Calculations on YTiIr (space group P4/nmm) with r2SCAN yield a total spin moment per formula unit of 0.00 μB.

Calculations on cubic Pu4As3P (space group Pm-3m, cubic) with optB86b-vdW+SOC (remark: another spin order may be lower) yield a total spin moment per formula unit of 18.01 μB.